Computed values

Q: What does PBEsol give for RuCoNiAl3 (P4mm)?
A: The N(E) within ~0.2 eV of E_F is 0.407 states/eV per atom, the polycrystalline shear modulus in the Voigt-Reuss-Hill approximation is 111.6 GPa, the VRH-averaged elastic modulus E is 280.4 GPa, the elastic stiffness coefficient c11 is 297.9 GPa, the elastic stiffness coefficient c12 is 142.7 GPa and the elastic stiffness coefficient c13 is 127.2 GPa.

Task: estimate the r2SCAN result for Pt2RhIr (P3m1, #156) (on the lattice of IrRhAl2).
Answer: N(E) within ~0.2 eV of E_F 1.387 states/eV per atom, mean carrier speed at the Fermi energy 3.350 10⁵ m/s, free-carrier plasma energy averaged over all directions 6.272 eV, intraband plasma frequency ω_p (E ∥ ab) 6.635 eV, intraband plasma energy for polarisation parallel to the c axis 5.474 eV and (ρλ)_avg over directions 5.526 10⁻¹⁶ Ω m²